Computed values

Within r2SCAN with HSE06 band edges, a substitutional N impurity at the O site (NO) in garnet-type Ca3Zn3Te2O12 is found to have an emission linewidth at 300 K for hole capture by the -1 charge state of 0.62 eV. Within HSE06 + spin-orbit coupling, holes in Ag3TaTe2Se2 (Cmm2) is found to have a Seebeck coefficient α for a doping density of 1e+18/cm³ at 300 K of 406 μV/K, a Seebeck coefficient α for a doping density of 1e+19/cm³ at 300 K of 215 μV/K, a Seebeck coefficient α for a doping density of 1e+20/cm³ at 300 K of 74 μV/K and a Seebeck coefficient α for a doping density of 1e+21/cm³ at 300 K of 44 μV/K.